Calculated properties

Crystal; Symmetry; Method; CIE L*; CIELAB a* (+ red, − green); Color parameter b*; CIELAB chroma C*
Hf4Co4Si7; No. 139; r2SCAN meta-GGA; 73; 1; 0.00; 1
Sr5CaAu6; No. 71; r2SCAN meta-GGA; 71; 12; 26; 29
Zr3Tc2Al; No. 123; r2SCAN meta-GGA; 79; -1; -2; 2
Sc4PTe2S; No. 10; r2SCAN meta-GGA; 64; 6; 8; 10
gamma2-Cr5Al8; -; r2SCAN meta-GGA; 79; -1; 1; 1
TiNbCrIr; No. 216; r2SCAN meta-GGA; 84; 2; 1; 2
SnBi2; No. 12; r2SCAN+rVV10; 98; 0.00; 0.00; 0.00
Ta5VMo6; No. 71; r2SCAN meta-GGA; 78; 1; 0.00; 1
TaFe2B2; I4/mmm; r2SCAN meta-GGA; 78; 1; 2; 2
PdCu6Au; No. 123; r2SCAN meta-GGA; 85; 2; 8; 8
LaPtGe3; No. 10; r2SCAN meta-GGA; 76; 0.00; 2; 2
Y5Pd4In; No. 123; r2SCAN meta-GGA; 75; -1; 10; 10
ordered NiGa0.2Al0.8; No. 123; r2SCAN meta-GGA; 67; -3; -12; 13
ordered Mg0.5Zn0.5Au; No. 123; r2SCAN meta-GGA; 92; -3; -2; 4
SrLaCuSi3; No. 69; r2SCAN meta-GGA; 72; -5; 1; 5
CaAgSi; No. 44; r2SCAN meta-GGA; 74; -3; -6; 6
Dy4CoCd; No. 216; r2SCAN meta-GGA; 79; -1; -5; 5
Ta4Nb2Mo; No. 2; r2SCAN meta-GGA; 77; 1; 1; 1
TiNbGa2; Amm2; r2SCAN meta-GGA; 75; 2; 2; 3
Ta2PtTe6; No. 12; r2SCAN+rVV10; 69; 1; 1; 2
CaPd2Zn10; Fmmm; r2SCAN meta-GGA; 89; 1; 7; 7
Ti3PdC; No. 74; r2SCAN meta-GGA; 74; 4; -2; 4
TaIr; No. 11; r2SCAN meta-GGA; 77; 0.00; 0.00; 1
La6Ag2Au; No. 164; r2SCAN meta-GGA; 85; -2; 7; 8